DFT results

PBEsol + spin-orbit coupling predicts that Mg2PtSi (P63/mmc) has a highest phonon energy of 50 meV. r2SCAN meta-GGA predicts that the (10-11) surface of Zr2VFe3 (R-3m) (ending in half a plane of Fe over Zr) has an outer atoms move out from slab middle (Fe) of -0.26 Å. r2SCAN meta-GGA gives Ni2As3 (#167) a mean Bader basin volume (Ni) of 11.3 Å³ and a mean Bader basin volume (As) of 18.6 Å³. r2SCANh predicts that KHI2 (#140) has a calculated band gap of 4.8 eV. r2SCAN meta-GGA predicts that Sn2Zn2As3N (#5) (at 300 K) has a lattice thermal conductivity of 9.7 W/(m K), an isotopically pure lattice thermal conductivity of 9.9 W/(m K), a lattice thermal conductivity in 100 nm grains of 4.5 W/(m K), a lattice thermal diffusivity of 5.6 mm²/s, an isochoric heat capacity of 1.74 MJ/(m³ K) and a heat capacity weighted anharmonic linewidth percent of frequency of 0.80. r2SCAN+rVV10 predicts that Pa3LiK4Se8 (#166) has a plasma frequency of 0.81 eV, a rms Fermi velocity of 1.32 ×10⁵ m/s, a resistivity times mean free path of 105 ×10⁻¹⁶ Ω m², a lowest plasma frequency of 0.34 eV, a highest plasma frequency of 0.97 eV and a resistivity times mean free path along best axis of 74.1 ×10⁻¹⁶ Ω m². r2SCAN meta-GGA gives Nb2WMo4 (Fmm2) (+3.6% uniaxial strain along [010]) a longest distance from W to its first shell of neighbours of 3.268 Å and a mean transverse strain of -1.142 %. r2SCAN meta-GGA gives Ga5Bi3O12 (#230) an energy above hull of 25 meV/atom, a cohesive energy of 4.54 eV/atom, a density of 7.88 g/cm³ and a formation energy with spin-orbit coupling of -1.701 eV/atom.